With DFT-r2SCAN, we obtain for brannerite-type zinc metavanadate [#12] (-1.5% (010) biaxial strain) a direction-averaged hole mass mh (harmonic mean) of 1.215 m_e, a strain energy of 2.445 meV atom⁻¹ and an average in-plane stress (tensile positive) of -2.092 GPa.

With OFR2, we obtain for ZrSn2S3Se3 [R3] a direction-averaged hole mass mh (harmonic mean) of 0.470 m_e.